r2SCAN predicts that Ge3Si2O(PO4)6 (P-31c, No. 163) (temp. 600 K) has a single-grain lattice thermal conductivity κ_l (a axis, 100 nm grain) of 1.6 W/m·K, a κ_L along b in a single 100 nm grain of 1.6 W/m·K and a lattice thermal conductivity along the c axis within a single 100 nm grain of 1.8 W/m·K.
r2SCAN+U gives CoSc2TiO6 (R3, No. 146) (temp. 600 K) a single-grain lattice thermal conductivity κ_l (a axis, 100 nm grain) of 3.4 W/m·K, a κ_L along b in a single 100 nm grain of 3.4 W/m·K and a lattice thermal conductivity along the c axis within a single 100 nm grain of 3.2 W/m·K.
r2SCAN+U predicts that rutile nickel fluoride (P4_2/mnm, No. 136) (temp. 600 K) has a single-grain lattice thermal conductivity κ_l (a axis, 100 nm grain) of 5.4 W/m·K, a κ_L along b in a single 100 nm grain of 5.4 W/m·K and a lattice thermal conductivity along the c axis within a single 100 nm grain of 9.2 W/m·K.
r2SCAN+rVV10 gives MnTa2S6 (C2/m, No. 12) (temp. 600 K) a single-grain lattice thermal conductivity κ_l (a axis, 100 nm grain) of 0.71 W/m·K, a κ_L along b in a single 100 nm grain of 9.3 W/m·K and a lattice thermal conductivity along the c axis within a single 100 nm grain of 2.8 W/m·K.
r2SCAN predicts that Y2Ti2O5Se2 (I4/mmm) (at 600 K) has a single-grain lattice thermal conductivity κ_l (a axis, 100 nm grain) of 3.4 W/m·K, a κ_L along b in a single 100 nm grain of 3.4 W/m·K and a lattice thermal conductivity along the c axis within a single 100 nm grain of 1.2 W/m·K.
r2SCAN gives Sr2CuO2Br (R-3m, No. 166) (temp. 300 K) a single-grain lattice thermal conductivity κ_l (a axis, 100 nm grain) of 4.2 W/m·K, a κ_L along b in a single 100 nm grain of 4.2 W/m·K and a lattice thermal conductivity along the c axis within a single 100 nm grain of 3.5 W/m·K.
r2SCAN+rVV10 predicts that FeTaTe3 (P2_1/m, No. 11) (temp. 300 K) has a single-grain lattice thermal conductivity κ_l (a axis, 100 nm grain) of 0.82 W/m·K, a κ_L along b in a single 100 nm grain of 5.1 W/m·K and a lattice thermal conductivity along the c axis within a single 100 nm grain of 2.6 W/m·K.
r2SCAN predicts that YMnAlS4 (Imma, No. 74) (temp. 300 K) has a single-grain lattice thermal conductivity κ_l (a axis, 100 nm grain) of 2.1 W/m·K, a κ_L along b in a single 100 nm grain of 2.5 W/m·K and a lattice thermal conductivity along the c axis within a single 100 nm grain of 2.1 W/m·K.